{"compound": "Hf4FeCu3", "space_group": "Pmmm", "method": "DFT-r2SCAN", "volume scaling exponent of the magnetic moment": 2.14, "K [GPa]": 137}
{"compound": "alumina", "space_group": "Cmc21", "system": "+2% biaxial strain in the (001) plane", "method": "DFT-PBEsol", "lowest ω_opt(Γ) (< 0 if imaginary) [cm-1]": 164.2, "isotropic average of the lattice thermal conductivity tensor at room temperature [W/(m K)]": 32.28, "average lattice thermal conductivity of the isotopically pure crystal at room temperature [W/(m K)]": 32.34, "measured": "unstrained Al2O3 (α, R-3c): thermal conductivity = 36 W/(m K) (300 K)"}
{"compound": "Sr2LaCoMnO7", "space_group": "Cm", "method": "r2SCAN+U", "worst-axis ρ_0λ [×10⁻¹⁶ Ω m²]": 715, "charge-current spin polarization P_j [%]": 100}
{"compound": "yttrium dititanate", "space_group": "Cmc21", "method": "DFT-r2SCAN", "ε_s": 35.1}
{"compound": "orthorhombic bismuth selenide", "space_group": "Pnma", "system": "As replacing Se (AsSe), site 4c at 0.37 0.25 0.55", "method": "DFT-HSE06", "ε(3+/+) − E_v [eV]": 0.62, "E_c − ε(3+/+) [eV]": 0.91, "ε(+/−) − E_v [eV]": 0.85, "E_c − ε(+/−) [eV]": 0.67}
{"compound": "TlPCl3", "space_group": "P-1", "method": "r2SCAN+rVV10", "electron effective mass along a [m0]": 0.083, "electron effective mass m_e* (2° off the b-axis) [m0]": 39}
{"compound": "NaAgNi2V2O8", "space_group": "P21/m", "method": "r2SCAN+rVV10", "density [g/cc]": 5.01, "signed distance to the hull of all other phases (positive above) [meV per atom]": 32, "energy of cohesion [eV atom⁻¹]": 5.26}
{"compound": "interface between RuAl and InP(001)", "method": "r2SCAN with HSE06 band edges", "remark": "this method failed a lab check: a barrier's change between two contacts on one III–V crystal; this method failed a lab check: a barrier's change between two nitrides or other such compounds on Si or Ge", "φ_Bn [eV]": 0.34, "φ_Bp [eV]": 0.99}
{"compound": "K3PdIn2O6", "space_group": "C2/m", "method": "DFT-HSE06", "computed minimum direct band gap [eV]": 2.61}
{"compound": "Ta2Rh3Ni3", "space_group": "Pmmm", "method": "DFT-r2SCAN", "DOS near E_F (about ±0.4 eV) [states/eV per atom]": 0.553}
{"compound": "erbium bismuthide", "space_group": "Fm-3m", "method": "r2SCAN+rVV10", "⟨V_Bader⟩(Er) [Å³]": 17.9, "⟨V_Bader⟩(Bi) [Å³]": 42.2}
{"compound": "C14H16N6O4", "space_group": "P21", "method": "DFT-HSE06", "computed minimum direct band gap [eV]": 4.90, "computed electronic band gap E_g with SOC included [eV]": 4.81}
{"compound": "CrGaF6", "space_group": "R-3", "system": "on the lattice of CrAlF6", "method": "DFT-r2SCAN", "total magnetic moment per atom [Bohr magnetons per atom]": 0.38}
{"compound": "K3RbCdP2", "space_group": "R3m", "method": "rSCAN", "computed bandgap [eV]": 1.04}
{"compound": "CaGa2As2", "space_group": "P2/m", "method": "Boltzmann equation in r2SCAN", "r2SCAN BTE coherent share of κ_lat at room temperature [%]": 5.81, "r2SCAN Boltzmann-transport lattice thermal conductivity anisotropy (highest/lowest direction) at room temperature": 1.73, "300 K lattice thermal conductivity (LTC) in the lowest-κ direction from r2SCAN Boltzmann transport calculations [W/(m K)]": 3.34, "⟨Γ/ω⟩ (phonon BTE, r2SCAN, 300 K) [%]": 1.12, "average κ_L at room temperature (BTE, r2SCAN) [W/(m K)]": 4.53}
{"compound": "palladium dioxide", "space_group": "P63mc", "method": "r2SCAN+rVV10", "⟨V_Bader⟩(Pd) [Å³]": 11.3, "⟨V_Bader⟩(O) [Å³]": 11.2}
{"compound": "cubic Cu3Au(110)/orthorhombic CaSc2O4(001) interface", "method": "r2SCAN+rVV10 with HSE06 band edges", "remark": "this method failed a lab check: a barrier's change between two metals on one substrate", "φ_Bn [eV]": 1.75, "φ_Bp [eV]": 3.44}
{"compound": "BaAuScTe2Se", "space_group": "Cmcm", "method": "DFT-HSE06", "computed minimum direct band gap [eV]": 1.30, "computed electronic band gap E_g with SOC included [eV]": 0.90, "computed lowest direct energy gap with spin–orbit effects [eV]": 1.16}
{"compound": "Hg0.0625Zn0.3125Mg0.625S/In0.5Al0.5As0.375P0.625 heterojunction, coherently strained to (110)-oriented GaAs", "method": "HSE06 + SOC", "valence-band offset (Hg0.0625Zn0.3125Mg0.625S minus In0.5Al0.5As0.375P0.625) [eV]": -1.55, "computed energy gap of Hg0.0625Zn0.3125Mg0.625S [eV]": 3.47, "computed energy gap of In0.5Al0.5As0.375P0.625 [eV]": 1.82}
{"compound": "palladium selenite", "space_group": "C2/m", "method": "r2SCAN+rVV10", "selenium electric field gradient (V_zz) [×10²¹ V/m²]": -35.7, "EFG asymmetry (Se)": 0.19}
{"compound": "TiMoSnS6", "space_group": "R3", "method": "DFT-r2SCAN", "remark": "doubtful: it includes the strain energy of another functional's geometry", "formation enthalpy [eV atom⁻¹]": -0.80}
{"compound": "Ca2CuZn2P3", "space_group": "P63/mmc", "system": "electrons", "method": "r2SCAN + SOC", "remark": "The undoped crystal's own electrons and holes change the coefficient by 10 μV/K or more up to 10¹⁹ per cm³ at 600 K and up to 10²⁰ at 900 K, and the second set's often at heavier doping and lower temperature too. Those values, of which some even have their sign reversed, hang on the gap, and on giving electrons and holes the same relaxation time. r2SCAN usually makes a gap too narrow. HSE06 gives these bands a gap of 0.88 eV", "thermopower at room temperature for a doping level of 1e+18 cm⁻³ [μV/K]": -567, "thermopower at room temperature for a doping level of 1e+19 cm⁻³ [μV/K]": -371, "thermopower at room temperature for a doping level of 1e+20 cm⁻³ [μV/K]": -194, "thermopower at room temperature for a doping level of 1e+21 cm⁻³ [μV/K]": -65}
{"compound": "HgZnGeS4", "space_group": "I-4", "method": "DFT-r2SCAN", "average QTAIM charge of Hg [e]": 0.59, "average QTAIM charge of Zn [e]": 0.96, "average QTAIM charge of Ge [e]": 1.42, "average QTAIM charge of S [e]": -0.74}
{"compound": "indium(III) selenide", "space_group": "Cc", "system": "at 600 K", "method": "r2SCAN+rVV10", "third-order force as a percentage of the second-order force for classical thermal displacements": 27, "percentage share of four-phonon interactions in the scattering of heat-conducting phonons": 25, "Wigner coherence term as a percentage of total κ_L": 13}